compound	method	energy relative to the hcp structure [meV/atom]
face-centered cubic titanium	GFN1-xTB (tight binding)	-11.79